First-principles data

* amorphous Hf76Ta17Zr7 oxide: DFT-r2SCAN (remark: a learned potential made the glass) low-frequency dielectric constant 19.594
* amorphous Sn–Te–Se (11 at.% Sn, 44 at.% Te and 45 at.% Se): DFT-r2SCAN (remark: a learned potential made the glass) low-frequency dielectric constant 20.4
* amorphous Sb27Ge8Se57Te8: DFT-r2SCAN (remark: a learned potential made the glass) low-frequency dielectric constant 20.157
* amorphous Sb–Te–S (41 at.% Sb, 30 at.% Te and 29 at.% S): DFT-r2SCAN (remark: a learned potential made the glass) low-frequency dielectric constant 35.359
* amorphous Hf58Al42 oxynitride with 7% N: DFT-r2SCAN (remark: a learned potential made the glass) low-frequency dielectric constant 14.894
* amorphous Ge34As33Se33: DFT-r2SCAN (remark: a learned potential made the glass) low-frequency dielectric constant 16.580
* amorphous Al0.57Si0.23K0.2Ox: DFT-r2SCAN (remark: a learned potential made the glass) low-frequency dielectric constant 6.677
* amorphous hafnium zirconium aluminum oxynitride (Hf0.5Zr0.34Al0.16O1.326N0.396): DFT-r2SCAN (remark: a learned potential made the glass) low-frequency dielectric constant 21.571
* amorphous Al0.54Si0.28B0.18Ox: DFT-r2SCAN (remark: a learned potential made the glass) low-frequency dielectric constant 5.566
* amorphous As13P9Se78: DFT-r2SCAN (remark: a learned potential made the glass) low-frequency dielectric constant 9.575
* amorphous Si37Te63: DFT-r2SCAN (remark: a learned potential made the glass) low-frequency dielectric constant 11.663
* amorphous Hf81Si19 oxynitride with 28% N: DFT-r2SCAN (remark: a learned potential made the glass) low-frequency dielectric constant 19.143
* amorphous Si0.45Al0.25K0.16P0.14Ox: DFT-r2SCAN (remark: a learned potential made the glass) low-frequency dielectric constant 5.14
* amorphous Ge–Se (15 at.% Ge and 85 at.% Se): DFT-r2SCAN (remark: a learned potential made the glass) low-frequency dielectric constant 8.296
* amorphous Zn0.66In0.17W0.17Ox: DFT-r2SCAN (remark: a learned potential made the glass) low-frequency dielectric constant 14.892
* amorphous Al0.65Si0.35Ox: DFT-r2SCAN (remark: a learned potential made the glass) low-frequency dielectric constant 6.867